Simulation summary

Ti5MoSe8 (space group Pm), intermediate pair configuration
functional: HSEsol
density of electronic states g(E) within roughly 0.4 eV on either side of the Fermi level: 0.374 states/eV per atom

VRh3 (space group Pm-3m), substitutional cobalt on the vanadium site (Co(V)), site fraction 1/8
functional: hybrid DFT (HSE06)
density of electronic states g(E) within roughly 0.4 eV on either side of the Fermi level: 0.490 states/eV per atom
spin polarization P close to the Fermi level: -1.77 %
total spin magnetic moment of the cell: 4.327 μB
maximum site-projected spin moment: 2.479 μB

Hf2InTe4 (space group P2/m), Nb substituting for Hf (site 1 of 2), 1 in 8
functional: HSEsol
density of electronic states g(E) within roughly 0.4 eV on either side of the Fermi level: 0.266 states/eV per atom

hcp Y (space group P63/mmc)
functional: hybrid DFT (HSE06)
density of electronic states g(E) within roughly 0.4 eV on either side of the Fermi level: 1.425 states/eV per atom

CoNiSi (space group Pnma), pressurized to 5 GPa
functional: mTASK
density of electronic states g(E) within roughly 0.4 eV on either side of the Fermi level: 0.708 states/eV per atom

InSb4Se7 (space group P-3m1)
functional: vdW-DF2
density of electronic states g(E) within roughly 0.4 eV on either side of the Fermi level: 0.241 states/eV per atom

Pt2Si (space group I4/mmm)
functional: hybrid DFT (HSE06)
density of electronic states g(E) within roughly 0.4 eV on either side of the Fermi level: 0.208 states/eV per atom

1T-NbS2 (space group P-3m1), C substituting for S, 2.78% C
functional: rVV10
remark: doubtful: the cells may differ in a second way, such as a distortion that only some of them made, so their differences needn't come from the stated change
density of electronic states g(E) within roughly 0.4 eV on either side of the Fermi level: 0.495 states/eV per atom

Y6BiO12 (space group R-3), -3% equibiaxial strain in (11-20)
functional: DFT (r2SCAN)
density of electronic states g(E) within roughly 0.4 eV on either side of the Fermi level: 0.524 states/eV per atom
ΔE vs. the undeformed cell: 20.16 meV/atom
mean biaxial stress (tension positive): -7.996 GPa

Hf3NbMo2N6 (space group R3), neutral vacancy on the hafnium sublattice (VHf) (site 1 of 3), cell size N_atoms = 48
functional: DFT (PBEsol)
density of electronic states g(E) within roughly 0.4 eV on either side of the Fermi level: 0.354 states/eV per atom

Au2Ag7InSn2 (space group Amm2), neutral vacancy on the silver sublattice (VAg) (next to 8 Ag and 4 Au), cell size N_atoms = 36
functional: rVV10
remark: doubtful
density of electronic states g(E) within roughly 0.4 eV on either side of the Fermi level: 0.303 states/eV per atom

Ba3Sc2HfO9 (space group P-3m1)
functional: DFT (r2SCAN)
density of electronic states g(E) within roughly 0.4 eV on either side of the Fermi level: 0.806 states/eV per atom

Ta2Si (space group I4/mcm)
functional: rMS-RPBEl
density of electronic states g(E) within roughly 0.4 eV on either side of the Fermi level: 0.576 states/eV per atom

VFe2Pd2Pt4 (space group Cm)
functional: BEEF-vdW
remark: doubtful
density of electronic states g(E) within roughly 0.4 eV on either side of the Fermi level: 0.764 states/eV per atom
spin polarization P close to the Fermi level: -41.23 %
maximum site-projected spin moment: 2.938 μB

Sr2YScCu4Zn4 (space group C2/m), same cell size and shape as Sr2YScAu4Zn4
functional: BLYP
density of electronic states g(E) within roughly 0.4 eV on either side of the Fermi level: 0.752 states/eV per atom

Sr2Au (space group I4/mcm)
functional: DFT (LDA)
density of electronic states g(E) within roughly 0.4 eV on either side of the Fermi level: 0.775 states/eV per atom